monoclinic CHf₄O in No. 10 | HSE06 hybrid DFT | volume: 15.9 A^3/atom
triclinic MnCmGeO₅ in No. 2 | r²SCAN+U shifted to the HSE06 gap | direct absorption edge (α = 1 μm⁻¹): 3.19 eV | computed optical absorption onset relative to Eg: 0.25 eV | direct absorption edge (α = 10 μm⁻¹): 4.23 eV | direct-transition absorption coefficient α(589 nm): 0.00 per μm | maximum theoretical PV efficiency for a 0.5-micrometer-thick absorber (direct absorption only): 2.3 %
tetragonal Ag₂GaGeLa in No. 129 | r2SCAN meta-GGA | lightness (L*): 76 | redness (a*): -1 | CIELAB b* (+ yellow, − blue): 3 | CIELAB chroma C*: 3
MgTa3Ru4 in Pmmm | r2SCAN meta-GGA | computed band gap with SOC: 0.00 eV
C16H16CdO10S in C2 | r²SCAN+rVV10 | Pugh's ratio B/G: 2.28 | longitudinal sound velocity vL: 3.82 km/s | shear wave velocity: 2.01 km/s | average sound speed v_avg: 2.25 km/s | Debye temperature TD: 316 K | minimum lattice thermal conductivity κ_min: 0.97 W/m-K
tetragonal CMgNiRh₂ in No. 123, -1.6% biaxial strain in the (110) plane | HSE06 hybrid DFT | lowest q = 0 optical phonon frequency ν_opt (minus sign if imaginary): 109.7 cm-1
CoZn13 in C2/m, (110) surface, ending in Zn over 2 Zn | r2SCAN meta-GGA | scalar surface stress ½ Tr f (positive if tensile): 2.5 N/m
rhombohedral AgInO₈Se₂ in No. 148 | r2SCAN meta-GGA | second-order elastic constant C11: 85.4 GPa | second-order elastic constant C12: 44.5 GPa | second-order elastic constant C13: 27.1 GPa | second-order elastic constant C33: 46.5 GPa | second-order elastic constant C44: 24.8 GPa | second-order elastic constant C14: 4.5 GPa
monoclinic K₃NaPa₂Te₆ in No. 12 | r²SCAN+rVV10 | E_above_hull: 0.0 meV per atom | E_coh: 3.97 eV/atom | density ρ: 5.19 g/cm^3
Fm-3m SrTe(100) on I222 Ag2BaSnSe4(001) | r²SCAN+rVV10 with HSE06 band edges | valence band step from Ag₂BaSnSe₄ to SrTe: -0.238 eV | conduction band step from Ag₂BaSnSe₄ to SrTe: 1.09 eV
monoclinic BaIrO₆Sr₂ in No. 14 | r²SCAN shifted to the HSE06 gap | computed optical absorption onset relative to Eg: 0.10 eV | direct absorption edge (α = 10 μm⁻¹): 2.46 eV | direct-transition absorption coefficient α(589 nm): 0.00 per μm | maximum theoretical PV efficiency for a 0.5-micrometer-thick absorber (direct absorption only): 15.0 %
BaSb2Se4 in P21/c, Se on Sb's site, site 4e at 0.01 0.51 0.36, in the growth that favours it most | r²SCAN+rVV10 with HSE06 band edges (remark: further charges may be stable) | midgap formation energy: 0.55 eV